{"formula": "ZrTaSTe3", "sg": "P3m1", "case": "-1.5% biaxial strain in the (0001) plane", "xc": "r²SCAN+D3(BJ)", "remark": "doubtful", "strain energy [meV atom⁻¹]": 4.247}
{"formula": "CmTiO4", "sg": "P2/c", "xc": "r2SCAN meta-GGA", "main component Vzz of the EFG tensor at Ti [×10²¹ V/m²]": -3.46, "EFG asymmetry (Ti)": 0.40, "absolute value of eQV_zz/h at the titanium nucleus [MHz]": 20.7, "highest nuclear quadrupole resonance frequency of titanium [MHz]": 4.36}
{"formula": "rhombohedral Sr₂AuGa", "sg": "#160", "xc": "r2SCAN meta-GGA", "formation energy per atom [eV/atom]": -0.6}
{"formula": "rhombohedral Ni₃C(101̄4) on top of cubic AlAs(110)", "xc": "r²SCAN+rVV10 with HSE06 band edges", "remark": "this method failed a lab check: a barrier's change between two metals on one substrate", "Schottky barrier to the conduction band [eV]": 0.88, "Schottky barrier to the valence band [eV]": 1.10}